Calculated properties

r2SCAN meta-GGA gives LaY3Mg (space group C2/m) a formation energy per atom of -0.02 eV/atom. r2SCAN meta-GGA gives tetragonal ScTiCr<sub>4</sub> (space group I-4m2) a formation energy per atom of 0.21 eV/atom. rVV10 predicts that trigonal Pt<sub>2</sub>ZrS<sub>4</sub>Te<sub>2</sub> (space group P3m1) has a formation energy per atom of -0.67 eV/atom. PET-MAD-S 1.6 (machine-learned potential) gives tetragonal Al<sub>2</sub>PBi (space group I-42d) a formation energy per atom of -0.30 eV/atom. HSEsol predicts that monoclinic MgGa<sub>2</sub>S<sub>4</sub> (space group C2/c) has a formation energy per atom of -1.06 eV/atom. r2SCAN+rVV10 gives orthorhombic Sr<sub>3</sub>Pd<sub>4</sub>Sb<sub>4</sub> (space group Pmmm) a formation energy per atom of -0.91 eV/atom. SCAN gives rhombohedral NaBe<sub>4</sub>P<sub>3</sub> (space group R-3m) (remark: doubtful: it includes the strain energy of another functional's geometry) a formation energy per atom of -0.44 eV/atom. r2SCAN+rVV10 gives monoclinic KNaCeSe<sub>3</sub> (space group P2<sub>1</sub>/m) a formation energy per atom of -1.66 eV/atom. r2SCAN+U+rVV10 gives Na2MnAuBr6 (space group P1) a formation energy per atom of -1.03 eV/atom. r2SCAN meta-GGA gives monoclinic La<sub>2</sub>GeS<sub>5</sub> (space group P2<sub>1</sub>/c) a formation energy per atom of -1.77 eV/atom. SCAN+rVV10 predicts that rhombohedral Ga<sub>4</sub>AlN<sub>2</sub>P<sub>3</sub> (space group R3m) (remark: doubtful: it includes the strain energy of another functional's geometry) has a formation energy per atom of -0.37 eV/atom. r2SCAN meta-GGA gives rhombohedral LiCa<sub>3</sub>OsO<sub>6</sub> (space group R-3c) a formation energy per atom of -2.52 eV/atom. rVV10 gives delafossite CuAlO2 (space group R-3m) a formation energy per atom of -2.26 eV/atom. r2SCAN meta-GGA predicts that rhombohedral HgMn<sub>4</sub>S<sub>2</sub>Te<sub>3</sub> (space group R3m) (remark: not the ground state) has a formation energy per atom of -0.62 eV/atom. r2SCAN meta-GGA gives tetragonal Cs<sub>2</sub>AuH<sub>5</sub> (space group I4mm) a formation energy per atom of -0.22 eV/atom. r2SCAN meta-GGA gives tetragonal Zr<sub>2</sub>TaIn (space group P4/mmm) a formation energy per atom of -0.17 eV/atom.